First-principles data

Q: What does r²SCAN+rVV10 give for InTeCl in Pm?
A: The lowest optical vibration at Γ is 23 cm⁻¹ and the highest vibration at Γ, with the longitudinal shift is 343 cm⁻¹.

Q: What does r²SCAN+D4 give for tetragonal LaOCl in P4/nmm?
A: The lowest optical vibration at Γ is 118 cm⁻¹, the highest vibration at Γ, with the longitudinal shift is 539 cm⁻¹ and the least principal static permittivity is 10.81.

Q: What does r²SCAN+rVV10 give for trigonal barium cadmium phosphide (BaCd₂P₂) in P3̄m1?
A: The lowest optical vibration at Γ is 70 cm⁻¹, the highest vibration at Γ, with the longitudinal shift is 284 cm⁻¹ and the mean frequency of the polar vibrations is 177 cm⁻¹.

Task: estimate the r²SCAN+rVV10 result for tetradymite-type Bi₂Te₂Se.
Answer: lowest optical vibration at Γ 37 cm⁻¹, highest vibration at Γ, with the longitudinal shift 158 cm⁻¹ and mean frequency of the polar vibrations 74 cm⁻¹

Q: What does r²SCAN+rVV10 give for monoclinic VSbO₄ in Cc?
A: The lowest optical vibration at Γ is 74 cm⁻¹, the highest vibration at Γ, with the longitudinal shift is 935 cm⁻¹ and the mean frequency of the polar vibrations is 118 cm⁻¹.

Task: estimate the r²SCAN+rVV10 result for monoclinic Pb₃(CO₃)₂F₂ in C2.
Answer: lowest optical vibration at Γ 41 cm⁻¹ and highest vibration at Γ, with the longitudinal shift 1512 cm⁻¹

Task: estimate the r2SCAN result for MgRh4Ir4 in I4/mmm.
Answer: lowest optical vibration at Γ 104 cm⁻¹ and highest vibration at Γ, without the longitudinal shift 318 cm⁻¹

Task: estimate the r²SCAN+rVV10 result for orthorhombic KOCN in Ima2.
Answer: lowest optical vibration at Γ 109 cm⁻¹, highest vibration at Γ, with the longitudinal shift 2256 cm⁻¹ and mean frequency of the polar vibrations 159 cm⁻¹

Q: What does r²SCAN+rVV10 give for CaSnF6 in Fm-3m?
A: The lowest optical vibration at Γ is -38 cm⁻¹ and the highest vibration at Γ, with the longitudinal shift is 651 cm⁻¹.

Q: What does r²SCAN+rVV10 give for RbNaNb2O6 in R3?
A: The lowest optical vibration at Γ is 65 cm⁻¹ and the highest vibration at Γ, with the longitudinal shift is 916 cm⁻¹.

Task: estimate the PBEsol result for orthorhombic magnesium iridium hydride (MgIrH₃) in Cmcm.
Answer: lowest optical vibration at Γ 117 cm⁻¹, highest vibration at Γ, without the longitudinal shift 1994 cm⁻¹ and frequency of H in step with its own copies 1160 cm⁻¹

Q: What does r²SCAN+rVV10 give for CsCl-type TlI in Pm-3m?
A: The lowest optical vibration at Γ is 35 cm⁻¹, the highest vibration at Γ, with the longitudinal shift is 88 cm⁻¹ and the mean frequency of the polar vibrations is 35 cm⁻¹.

Task: estimate the r²SCAN+rVV10 result for tetragonal LiSiBO₄ in I4̄.
Answer: lowest optical vibration at Γ 275 cm⁻¹ and highest vibration at Γ, with the longitudinal shift 1186 cm⁻¹

Task: estimate the r2SCAN result for hexagonal hafnium zirconium iridium hydride (Hf₂Zr₃Ir₃H) in P6₃/mcm.
Answer: lowest optical vibration at Γ 37 cm⁻¹ and highest vibration at Γ, without the longitudinal shift 676 cm⁻¹

Q: What does r²SCAN+rVV10 give for tetragonal HgGaBSe₄ in I4̄?
A: The lowest optical vibration at Γ is 55 cm⁻¹ and the highest vibration at Γ, with the longitudinal shift is 601 cm⁻¹.

Q: What does r²SCAN+rVV10 give for orthorhombic TlPbTeI in Cmc2₁?
A: The lowest optical vibration at Γ is 18 cm⁻¹, the highest vibration at Γ, with the longitudinal shift is 126 cm⁻¹ and the mean frequency of the polar vibrations is 34 cm⁻¹.

Q: What does r²SCAN+rVV10 give for elpasolite Cs₂LiLuCl₆?
A: The lowest optical vibration at Γ is 57 cm⁻¹ and the highest vibration at Γ, with the longitudinal shift is 293 cm⁻¹.

Q: What does r²SCAN+rVV10 give for tetragonal lithium copper oxide (LiCuO₂) in P4₁2₁2?
A: The lowest optical vibration at Γ is 137 cm⁻¹ and the highest vibration at Γ, with the longitudinal shift is 694 cm⁻¹.

Task: estimate the r²SCAN+rVV10 result for monoclinic cesium lead bismuth sulfide (CsPbBiS₃) in P2₁/m.
Answer: lowest optical vibration at Γ 32 cm⁻¹, highest vibration at Γ, with the longitudinal shift 255 cm⁻¹ and mean frequency of the polar vibrations 60 cm⁻¹

Task: estimate the r²SCAN+rVV10 result for Hg2As3Cl in C2/c.
Answer: lowest optical vibration at Γ 28 cm⁻¹, highest vibration at Γ, with the longitudinal shift 265 cm⁻¹ and mean frequency of the polar vibrations 72 cm⁻¹

Q: What does r²SCAN+rVV10 give for Ba2YPaO6 in Fm-3m?
A: The lowest optical vibration at Γ is -155 cm⁻¹ and the highest vibration at Γ, with the longitudinal shift is 793 cm⁻¹.

Task: estimate the r²SCAN+rVV10 result for orthorhombic rubidium molybdenum selenide (Rb₂MoSe₄) in Pnma.
Answer: lowest optical vibration at Γ 21 cm⁻¹ and highest vibration at Γ, with the longitudinal shift 368 cm⁻¹

Q: What does r²SCAN+rVV10 give for rhombohedral rubidium bromide (RbBr₃) in R3̄m?
A: The lowest optical vibration at Γ is 60 cm⁻¹ and the highest vibration at Γ, with the longitudinal shift is 239 cm⁻¹.

Task: estimate the r²SCAN+rVV10 result for orthorhombic Ca₃GeBr₂ in Immm.
Answer: lowest optical vibration at Γ 64 cm⁻¹, highest vibration at Γ, with the longitudinal shift 252 cm⁻¹ and mean frequency of the polar vibrations 85 cm⁻¹